{"compound": "Mg2SrS3", "space_group": "P-3m1, No. 164", "method": "DFT-r2SCAN", "volume of the conventional unit cell (Z = 1) [Å³]": 123.7}
{"compound": "Al3GaSe2S2Te2", "space_group": "P1, No. 1", "method": "DFT-r2SCAN", "remark": "doubtful: two programs disagree under PBEsol", "volume of the conventional unit cell [Å³]": 273.2, "number of formula units Z": 1, "volume per atom [Å³]": 27.32}
{"compound": "Ti2NbTa2C5", "space_group": "Imm2, No. 44", "method": "PET-OMAD-S (machine-learned potential)", "volume of the conventional unit cell (Z = 2) [Å³]": 211.1}
{"compound": "RuPt", "space_group": "P-6m2", "method": "DFT-PBEsol", "volume of the conventional unit cell [Å³]": 28.35, "number of formula units Z": 1, "volume per atom [Å³]": 14.17}